Calculated properties

With r2SCAN+U, we obtain for orthorhombic Cu$_{4}$O$_{9}$Sr$_{3}$Tc$_{2}$ [Cmme, #67] a magnetic moment of 0.00 μB/formula unit.
With DFT-r2SCAN, we obtain for SrTaSbO6 [P312] a magnetic moment per formula unit of 0.00 μB.
Calculations on tetragonal In$_{2}$P$_{4}$SnZn [P-42m, #111] with DFT-r2SCAN yield a total spin moment per formula unit of 0.00 μB.
With DFT-PBEsol, we obtain for rhombohedral AgNiPt$_{2}$ [R-3m, #166] (remark: other calculations of this phase find no net moment) a net magnetic moment of 1.05 μB/formula unit.
Calculations on ZnB4Se3 [P-43m] with DFT-r2SCAN yield a total spin moment of 0.00 μB per formula unit.
With DFT-r2SCAN, we obtain for C15 LuRh$_{2}$ a total magnetic moment per formula unit of 0.00 μB.
With DFT-HSE06, we obtain for LaWN3 [R3c] a total spin moment of 0.00 μB per formula unit.
With DFT-r2SCAN, we obtain for orthorhombic CuKMn$_{3}$Se$_{4}$ [Cmme, #67] a net moment per formula unit of 0.00 μB.
With r2SCAN+rVV10, we obtain for trigonal Ge$_{2}$Mg$_{2}$Th [P-3m1, #164] a total spin moment per formula unit of 0.00 μB.
Calculations on orthorhombic CdCu$_{2}$Te$_{4}$Zn [Pmn2$_{1}$, #31] with DFT-r2SCAN yield a net moment per formula unit of 0.00 μB.
Calculations on La2O2(CN2) [Cmce] with DFT-r2SCAN yield a net moment m per formula unit of 0.00 μB.
Calculations on tetragonal Al$_{2}$CoNi [P4/mmm, #123] with DFT-PBE yield a total spin moment of 0.55 μB/formula unit.
With DFT-r2SCAN, we obtain for tetragonal MgNiPt$_{2}$Ti$_{2}$Zn$_{2}$ [P-4m2, #115] a net moment m per formula unit of 0.00 μB.
Calculations on tetragonal As$_{2}$Co$_{3}$O$_{8}$ [I-4, #82] with r2SCAN+U yield a magnetic moment of 1.00 μB per formula unit.
With DFT-r2SCAN, we obtain for monoclinic Er$_{9}$Nd$_{5}$Pt$_{6}$ [Cm, #8] (remark: 4f moments left out) a magnetic moment of 4.44 μB per formula unit.
With DFT-r2SCAN, we obtain for YMnB2 (yttrium manganese boride) [#62] a total spin moment of 0.00 μB/formula unit.
With DFT-r2SCAN, we obtain for tetragonal BaMgS$_{4}$Sn [I-4, #82] a total spin moment per formula unit of 0.00 μB.
With r2SCAN+rVV10, we obtain for monoclinic Ba$_{2}$Ir$_{2}$Mg [C2/m, #12] (remark: the magnetic order is undecided) a magnetic moment of 0.00 μB/formula unit.
With optB86b-vdW, we obtain for tetragonal Cu$_{2}$Se$_{4}$W [I-42m, #121] a net magnetic moment of 0.00 μB per formula unit.
Calculations on tetragonal Cu$_{10}$S$_{13}$Te$_{4}$ [I-42m, #121] with DFT-r2SCAN yield a net moment per formula unit of 0.00 μB.
Calculations on tetragonal CuOTeV [P4/nmm, #129] with DFT-PBEsol (remark: another spin order may be lower) yield a net moment per formula unit of 2.11 μB.
Calculations on Cu5Ga [C2/m] with DFT-r2SCAN yield a net magnetic moment of 0.00 μB/formula unit.
Calculations on Ho8Cr7TeO32 [I222] with r2SCAN+U (remark: 4f moments left out) yield a total magnetic moment of 8.00 μB per formula unit.
Calculations on rhombohedral Ag$_{2}$CuPt$_{3}$ [R-3m, #166] with DFT-r2SCAN yield a total magnetic moment per formula unit of 0.00 μB.
Calculations on orthorhombic Be$_{3}$CuMo$_{2}$ [Cmcm, #63] with DFT-r2SCAN yield a net moment per formula unit of 0.00 μB.
With r2SCAN+rVV10, we obtain for rhombohedral Bi$_{3}$K$_{3}$RaS$_{8}$Sr [R-3m, #166] a net moment of 0.00 μB/formula unit.
Calculations on orthorhombic NiO$_{2}$Zn [Pmmm, #47] with PBEsol+U yield a total magnetic moment of 0.00 μB per formula unit.
Calculations on K3CuC4 [P63/mmc] with DFT-r2SCAN yield a net magnetic moment of 0.00 μB per formula unit.
Calculations on orthorhombic Pd$_{6}$SnTi$_{5}$ [Immm, #71] with DFT-r2SCAN yield a net magnetic moment of 5.02 μB per formula unit.
With DFT-PBEsol, we obtain for hexagonal MnN$_{2}$Ti [P6$_{3}$/mmc, #194] (remark: not the ground state) a magnetic moment of 2.24 μB per formula unit.
With DFT-r2SCAN, we obtain for cubic AlNi$_{2}$V [Fm-3m, #225] a magnetic moment per formula unit of 0.00 μB.
With DFT-HSE06, we obtain for rhombohedral AgIrS$_{2}$ [R3m, #160] a magnetic moment of 0.00 μB per formula unit.